Computed values

compound, symmetry, functional, remark, result
Hf3FeRh2, P4/mmm, PBEsol, doubtful, total magnetic moment 0.34 μB per formula unit
rhombohedral Fe8Al3, "R-3m, rhombohedral", r²SCAN, -, net moment per formula unit 19.79 μB
La3Ga, Pm-3m, r²SCAN, the magnetic order is undecided, magnetic moment 0.00 μB per formula unit
tetragonal Ba3In2O5Te, "P4/mmm, tetragonal", r²SCAN, -, magnetic moment 0.00 μB/formula unit